Formula; Symmetry; Theory; Result
ZnAl2GeN4; Pmn21; r²SCANh; unit-cell volume (16 atoms) 172.8 Å³
Sn₂GeTe₃Se; No. 8; DFT-PBEsol; "unit-cell volume 408.3 Å³; number of formula units Z 2"
Sn3Mg2Se2Te3; Immm; DFT-r2SCAN; unit-cell volume (Z = 2) 562.1 Å³
sodium cadmium selenide (Na₂CdSe₂); No. 72; r²SCAN+rVV10; unit-cell volume (Z = 4) 510.0 Å³
Y4SnAsS2; Imma; DFT-r2SCAN; "unit-cell volume 780.5 Å³; number of atoms in the cell 32"
Sr₆N₃BrF₂; No. 164; DFT-r2SCAN; "unit-cell volume 247.8 Å³; number of atoms in the cell 12; volume per atom 20.65 Å³"
Sn2SiGe3; P3m1; PET-OMat-S (machine-learned potential); "unit-cell volume 163.6 Å³; number of atoms in the cell 6"
TiGeRuO₆; No. 14; DFT-r2SCAN; unit-cell volume (72 atoms) 722.9 Å³
Ti₃Tl intermetallic; No. 139; DFT-r2SCAN; "unit-cell volume (8 atoms) 147.1 Å³; volume per atom 18.39 Å³"
SrAg2IrF8; P2/m; DFT-r2SCAN; "unit-cell volume 173.7 Å³; number of atoms in the cell 12"
Ga₅As₄Sb; No. 44; PET-OMat-S (machine-learned potential); "unit-cell volume 499.8 Å³; number of formula units Z 2"
scheelite-type CaMoO4; I41/a; optB88-vdW; unit-cell volume (24 atoms) 313.2 Å³
magnesium ruthenium rhodium silicide (MgRuRhSi); No. 216; DFT-r2SCAN; "unit-cell volume 209.6 Å³; number of formula units Z 4"
ZrCu; P4/nmm; DFT-r2SCAN; "unit-cell volume 69.28 Å³; number of formula units Z 2"
BiNO₄; No. 141; SevenNet-l3i5 (machine-learned potential); "unit-cell volume 305.7 Å³; number of atoms in the cell 24; volume per atom 12.74 Å³"
magnesium cadmium oxide (Mg₃Cd₂O₅); No. 139; vdW-DF-cx; "unit-cell volume 227.9 Å³; number of atoms in the cell 20"